Compound  Space group  Theory  Remark  Result
La1 Pd2 Y1  No. 38  r²SCAN  -  unit-cell volume 191.5 Å³; number of atoms in the cell 8; volume per atom 23.94 Å³
Cu1 H1  No. 186  GGA-PBE  -  unit-cell volume 32.52 Å³; number of formula units Z 2; volume per atom 8.130 Å³
rock salt CdO  -  PET-OMat-S (machine-learned potential)  -  unit-cell volume 109.5 Å³; number of atoms in the cell 8; volume per atom 13.69 Å³
C3 Si1 Ti4  No. 25  SevenNet-l3i5 (machine-learned potential)  doubtful: it relaxed to a cell whose proportions differ from the given one's by over 8%  unit-cell volume 96.93 Å³; number of formula units Z 1; volume per atom 12.12 Å³
Ge6 Ru1 V2  No. 21  r²SCAN  -  unit-cell volume 259.6 Å³; number of formula units Z 2
Al1 F6 K1 Tl2  No. 225  r²SCAN  -  unit-cell volume 647.6 Å³; number of formula units Z 4; volume per atom 16.19 Å³
Ge1 Ir1 Mn1 Zr1  No. 216  r²SCAN  -  unit-cell volume 237.7 Å³; number of atoms in the cell 16
MgRhCuIn  Pmmm  mBEEF  -  unit-cell volume 61.86 Å³; number of formula units Z 1; volume per atom 15.47 Å³
Zr4Ni4GeSi3  Pm  MACE-MPA-0 (machine-learned potential)  -  unit-cell volume (12 atoms) 184.1 Å³
O3 Ta1 Tl1  No. 46  r²SCAN  -  unit-cell volume (Z = 8) 604.0 Å³; volume per atom 15.10 Å³
Co1 Na2 Ni1 O4  No. 13  r²SCAN  -  unit-cell volume 152.0 Å³; number of formula units Z 2
RbYI3  P6322  r2SCAN+rVV10  -  unit-cell volume (Z = 2) 472.7 Å³
As2 Cs2 Hg1 Na2  No. 166  GGA-PBEsol  -  unit-cell volume (hexagonal axes, Z = 3) 780.1 Å³
Ba2CuRuO6  I4/mmm  r²SCAN  -  unit-cell volume (Z = 2) 262.6 Å³
NiAs-type CuSn  P63/mmc  r²SCAN  -  unit-cell volume 74.32 Å³; number of atoms in the cell 4
C1 Ge3 Sn4  No. 38  PET-OMAD-S (machine-learned potential)  -  unit-cell volume (16 atoms) 400.8 Å³; volume per atom 25.05 Å³
Ir1 La1 Ni1 O6  No. 1  r²SCAN  -  unit-cell volume (Z = 1) 112.0 Å³
Mg2Ni3Sn2  R3m  r2SCAN+rVV10  -  unit-cell volume (hexagonal axes, Z = 3) 331.8 Å³; volume per atom 15.80 Å³
Ca2 Cu2 Sn3  No. 63  r²SCAN  -  unit-cell volume (28 atoms) 646.2 Å³; volume per atom 23.08 Å³
Cs1 O3 Ru1  No. 14  GGA-PBEsol  not the ground state  unit-cell volume (Z = 4) 405.3 Å³
B1 Sc5 Sn3  No. 193  SevenNet-0 (machine-learned potential)  -  unit-cell volume (Z = 2) 383.1 Å³
ScGaN2  P3m1  GGA-PBE  -  unit-cell volume 52.70 Å³; number of atoms in the cell 4
L21 Rh2MnSi  -  GGA-PBE  -  unit-cell volume 216.1 Å³; number of formula units Z 4; volume per atom 13.51 Å³
Mg3ZnO4  Pm-3m  RPBE  -  unit-cell volume 81.35 Å³; number of atoms in the cell 8; volume per atom 10.17 Å³